First-principles data

compound & symmetry & system & method & result & experimental value \\
\hline
monoclinic CsK$_2$O$_5$RbSb$_2$ & Cm & - & r²SCAN shifted to the HSE06 gap & E$_{onset}$ (direct absorption, α = 1/μm) 4.07 eV; calculated E$_{onset}$ − E$_g$ 0.07 eV; E$_{onset}$ (direct absorption, α = 10/μm) 4.20 eV; absorption coefficient at 589 nm from direct transitions 0.00 per μm; ideal solar cell efficiency for a 0.5 μm thick absorber with direct absorption only 0.0 % & - \\
monoclinic Np$_4$O$_{12}$Sr & C2/m & - & r²SCAN+U & average partial charge on strontium by Bader partitioning 1.65 e; average partial charge on neptunium by Bader partitioning 2.83 e; average partial charge on oxygen by Bader partitioning -1.08 e & - \\
Hf2VFe5B2 & P4/mbm & - & DFT-r2SCAN & modulus of rigidity (G) 154 GPa; Young's modulus 381 GPa; Poisson's ratio 0.24; D$_{calc}$ 10.5 g/cc; modulus of hydrostatic compression 239 GPa & - \\
trigonal ordered CrS$_{1.5}$Se$_{0.5}$ & P3m1 & at 6 GPa & PET-MAD-S 1.6+D3(BJ) (machine-learned potential) & wavenumber of the lowest-lying optical phonon at the Brillouin zone centre (negative if imaginary) 56.70 1/cm & - \\
B20 CoGe & P2$_1$3 & - & DFT-r2SCAN & average on-site IFC (Co) 149 N/m; average on-site IFC (Ge) 173 N/m & - \\
orthorhombic GaMg$_2$Pt$_5$ & Pbam & - & DFT-r2SCAN & free-carrier plasma energy without interband screening 3.74 eV; smallest principal value of unscreened ħω_p 3.52 eV; lowest plasmon energy 17.94 eV; Q$_{LSP}$ (−ε′/ε″) at 633 nm 0.26; percentage of solar radiation absorbed by an opaque slab 36 %; visible transmittance T$_{vis}$ at a film thickness of 10 nm 15 % & - \\
LaMg3Cu & P21/m & - & DFT-r2SCAN & colour parameter L* 86; CIELAB a* -1; yellowness (b*) 4; chroma in the CIE L*a*b* colour space 4 & - \\
Cd7ZnTe8 & F-43m & neutral Te vacancy, site 16e at 0.87 0.87 0.87, Te-rich & r²SCAN+rVV10 & E$_{form}$ 2.66 eV & - \\
Sn3O4 & P42/mbc & at 600 K & DFT-r2SCAN & third- to second-order force ratio F$_3$/F$_2$ in percent at classical thermal displacements 24; percentage share of four-phonon interactions in the scattering of heat-conducting phonons 13; coherences' conductivity κ$_C$ as a percentage of total lattice thermal conductivity 13 & - \\
ScAg2In & Fm-3m & (100) surface, ending in half a plane of Ag over ScIn & DFT-r2SCAN & surface energy σ 1.29 J/m2 & - \\
monoclinic F$_5$IrK & C2/c & - & DFT-r2SCAN & hole effective mass along the c axis 1.9 m₀; hole effective mass along a* 47 m₀ & - \\
K2TiI2Cl4 & I4/mmm & - & r²SCAN+rVV10 & 3p-projected electron count per K site in the occupied bands 6.0; VBM-referenced center of mass of the occupied K 3p partial DOS -12.59 eV; 3d-projected electron count per Ti site in the occupied bands 2.5; 5p-projected electron count per I site in the occupied bands 5.4; VBM-referenced center of mass of the occupied I 5p partial DOS -1.01 eV; 3p-projected electron count per Cl site in the occupied bands 5.5 & - \\
Rb2AsO3F & Pnma & - & DFT-r2SCAN & calculated E$_{gap}$ 4.41 eV & - \\
tetragonal BiCa$_2$Cu$_2$Sb & P$\bar{4}$m2 & - & optB86b-vdW & density of states within about 0.4 eV of the Fermi energy 0.076 states/eV per atom & - \\
orthorhombic CuLa$_3$O & Cmcm & - & DFT-r2SCAN & volume per atom 24.4 Å³/atom & - \\
monoclinic O$_4$PuSr & C2/m & - & r²SCAN+U & calculated direct band gap 0.77 eV; calculated band gap in the presence of spin-orbit coupling 0.52 eV & - \\
orthorhombic BaGe & Cmcm & p-type conduction & HSE06 with spin–orbit coupling & 900 K Seebeck coefficient when doped to 1e+18 carriers per cubic centimeter -16 μV/K; 900 K Seebeck coefficient when doped to 1e+19 carriers per cubic centimeter -15 μV/K; 900 K Seebeck coefficient when doped to 1e+20 carriers per cubic centimeter -12 μV/K; 900 K Seebeck coefficient when doped to 1e+21 carriers per cubic centimeter 15 μV/K & - \\
rhombohedral In$_2$Mg$_3$Se$_6$ & R3 & - & r²SCAN+rVV10 & average partial charge on magnesium by Bader partitioning 1.64 e; average partial charge on indium by Bader partitioning 1.16 e; average partial charge on selenium by Bader partitioning -1.21 e & - \\
rhombohedral Ba$_3$La$_4$O$_9$ & R3 & - & DFT-r2SCAN & modulus of rigidity (G) 31.2 GPa; Young's modulus 84.2 GPa; Poisson's ratio 0.35; D$_{calc}$ 5.83 g/cc; modulus of hydrostatic compression 93.6 GPa; A^U 0.44 & - \\
AgPd2AuF8 & P-1 & - & r²SCAN+rVV10 & shortest Pd–F bond length 1.96 Å; shortest Au–F bond length 2.12 Å; shortest Ag–F bond length 2.15 Å & - \\
monoclinic Al$_2$CaO$_6$Si & C2/c & - & r²SCAN shifted to the HSE06 gap & RI at 589 nm (along b) 1.57; n(589 nm) at 15° from the a axis 1.57; RI at 589 nm (16° from the c axis) 1.60 & refractive index 1.71 (clinopyroxene, at 589 nm, least principal value) \\
hexagonal Hf$_5$Zr & P$\bar{6}$2m & - & DFT-r2SCAN & elastic stiffness C11 185 GPa; elastic stiffness C12 71.1 GPa; elastic stiffness C13 65.4 GPa; elastic stiffness C33 197 GPa; elastic stiffness C44 56.1 GPa & - \\
monoclinic Ca$_2$O$_6$PtSn & P2$_1$/c & p-type conduction & HSE06 with spin–orbit coupling & 600 K Seebeck coefficient when doped to 1e+18 carriers per cubic centimeter 685 μV/K; 600 K Seebeck coefficient when doped to 1e+19 carriers per cubic centimeter 487 μV/K; 600 K Seebeck coefficient when doped to 1e+20 carriers per cubic centimeter 294 μV/K; 600 K Seebeck coefficient when doped to 1e+21 carriers per cubic centimeter 125 μV/K & - \\
orthorhombic CoMn$_2$Sn & Imm2 & at a temperature of 300 K & DFT-r2SCAN & third- to second-order force ratio F$_3$/F$_2$ in percent at classical thermal displacements 16; percentage share of four-phonon interactions in the scattering of heat-conducting phonons 5; coherences' conductivity κ$_C$ as a percentage of total lattice thermal conductivity 4 & - \\